First-principles data

DFT (r2SCAN) gives SnSi3 (Cmcm) a volume of the unit cell of 373.8 Å³ and a number of formula units Z of 4. DFT (r2SCAN) predicts that Ge3Sn5 (No. 215) has a unit cell volume of 243.1 Å³ and a number of atoms in the cell of 8. DFT (r2SCAN) predicts that chalcopyrite silver aluminum disulfide has a unit cell volume of 339.7 Å³ and a number of formula units Z of 4. DFT (r2SCAN) gives TaNb6Al (No. 65) a unit cell volume of 283.5 Å³ and a number of formula units Z of 2. DFT (r2SCAN) gives NaBa2InTe3 (R3m) a volume of the conventional unit cell (hexagonal axes, 21 atoms) of 850.5 Å³. DFT (PBEsol) gives Ti4InAlC2 (No. 187) a volume of the conventional unit cell of 113.3 Å³ and a number of atoms in the cell of 8. DFT (r2SCAN) gives Hf2Fe2In (No. 127) (remark: doubtful) a conventional cell volume of 174.5 Å³ and a number of formula units Z of 2. PET-OMat-S (machine-learned potential) gives HfTi3NbN5 (No. 107) a volume of the conventional unit cell of 208.5 Å³ and a number of atoms in the cell of 20. HSEsol predicts that tetragonal sodium tetrathiophosphate has a unit-cell volume (16 atoms) of 333.3 Å³. PET-OMat-S (machine-learned potential) predicts that In5PAs3Sb (No. 44) has a unit cell volume (20 atoms) of 605.9 Å³ and a volume per atom of 30.29 Å³. MS-PBEl predicts that KCuC2 (No. 131) has a unit cell volume (Z = 2) of 196.1 Å³ and a volume per atom of 24.51 Å³. DFT (PBEsol) predicts that RbAuC2 (No. 123) has a unit cell volume of 102.9 Å³ and a number of formula units Z of 1. DFT (PBE) gives ZrTiN2 (No. 12) a unit cell volume of 265.1 Å³ and a number of formula units Z of 6. DFT (r2SCAN) predicts that Ba2CaSi2O6 (No. 166) has a cell volume V (hexagonal axes) of 543.5 Å³ and a number of formula units Z of 3. DFT (r2SCAN) predicts that PbUO2F6 (R-3) has a volume of the conventional unit cell (hexagonal axes, 30 atoms) of 429.0 Å³. PET-OMat-S (machine-learned potential) gives Ti3CrB4 (No. 166) a unit cell volume (hexagonal axes) of 260.3 Å³ and a number of formula units Z of 3. PET-OMat-S+D3(BJ) (machine-learned potential) gives LiYPtSi (F-43m) a unit cell volume of 258.0 Å³ and a number of atoms in the cell of 16. DFT (r2SCAN) gives TiTaGe2Si2 (C2) a cell volume of 180.8 Å³ and a number of formula units Z of 2. DFT (r2SCAN) gives Mg4HgS5 (No. 166) a volume of the unit cell (hexagonal axes, 30 atoms) of 549.8 Å³ and a volume per atom of 18.32 Å³. DFT (LDA) gives La3AuZn2 (No. 123) a cell volume of 147.0 Å³ and a number of atoms in the cell of 6. PET-MAD-S 1.6 (machine-learned potential) gives GaAlSe2 (I4/mcm) a conventional cell volume of 385.1 Å³ and a number of formula units Z of 4. DFT (PBEsol) gives zirconium mononitride (ZrN) (No. 194) a conventional cell volume of 49.13 Å³ and a number of atoms in the cell of 4. DFT (PBEsol) predicts that Cd3MgS2Te2 (No. 160) has a cell volume V (hexagonal axes, 24 atoms) of 691.8 Å³. DFT (PBE) predicts that Ca2Sn (P63/mmc) has a unit cell volume (6 atoms) of 182.2 Å³.